Within G0W0@r2SCAN, scheelite-type BaMoO4 (space group I41/a) (r2SCAN-optimized structure) is found to have a theoretical Eg^dir of 6.61 eV. In experiments on it, the optical gap is 4.47 eV (scheelite, powder, ball-milled 30 min at 850 rpm, crystallite size 27 nm, UV-Vis absorption).
MgGa5 (space group P-62m) was studied in r²SCAN, where its spectral extent of optical hyperbolicity equals 0.00 eV and its mean interband ε″ (800–2500 nm) equals 97.
Within r²SCAN, YAu4GaAl2 (space group R-3m) is found to have a density of states at the Fermi energy including spin-orbit interaction of 0.29 per eV per atom.
Within LDA, Hf3ZrSe3Te5 (space group P3m1) (at a pressure of 3 GPa) is found to have a DOS within ~0.4 eV of EF of 0.270 states/eV per atom.